Calculated properties

With PET-OMat-S (machine-learned potential), we obtain for YHf (C2/m) a volume of the unit cell (Z = 4) of 213.3 Å³ and a volume per atom of 26.66 Å³.
Calculations on CsCl-type MgPd (Pm-3m) with DFT-PBEsol yield a unit cell volume (2 atoms) of 31.01 Å³.